First-principles data

[DFT-r2SCAN] Tl2Pd3S2 in R-3m, (01-12) facet, top layer PdTl2, then S and, on the other side, top layer S, then 2 Pd: mean surface energy γ = 0.70 J/m², mean direction-averaged surface stress (tensile positive) = 0.6 N/m
[DFT-r2SCAN] IrLa2NaO6 in P21/c, (001) facet, top layer 0.5 O (out of 2 O), then LaO, LaO, 2 O, NaIr, 2 O, LaO, LaO, 2 O and NaIr and, on the other side, top layer 1.5 O (out of 2 O), then NaIr: mean surface energy γ = 1.25 J/m², unoccupied surface-state depth (E_c − E_ss) = 0.23 eV, mean direction-averaged surface stress (tensile positive) = -0.3 N/m